DFT results

According to GFN1-xTB (tight binding), Al3 As2 Ga2 P3 in R3m, no. 160 has a unit cell volume (hexagonal axes) of 662.0 Å³ and a number of formula units Z of 3.

At the HSE06 level, Al1 Ga1 Mg6 Pd2 in Pmm2, no. 25 shows a cell volume V of 192.5 Å³ and a number of formula units Z of 1.

According to r²SCAN+rVV10, rhombohedral GeTe has a unit-cell volume (hexagonal axes) of 163.3 Å³, a number of atoms in the cell of 6 and a volume per atom of 27.21 Å³.

According to PET-OMAD-S (machine-learned potential), Mo1 Nb6 in C2/m, no. 12 has a volume of the unit cell (14 atoms) of 240.7 Å³ and a volume per atom of 17.19 Å³.

According to r²SCAN+rVV10, Bi8 Ca12 Nb1 S16 Sc11 in P3̄m1, no. 164 has a unit cell volume of 1105 Å³ and a number of formula units Z of 1.

At the PET-OMAD-S (machine-learned potential) level, Nb1 W3 in Fm3̄m, no. 225 shows a cell volume (Z = 4) of 257.5 Å³.

According to MACE-MPA-0+D3(BJ) (machine-learned potential), La1 Nb1 O4 in I4₁/amd, no. 141 has a volume of the conventional unit cell (Z = 4) of 399.1 Å³.

According to r²SCAN+U, F11 La1 Pu2 in Ibam, no. 72 has a cell volume of 1002 Å³ and a number of formula units Z of 4.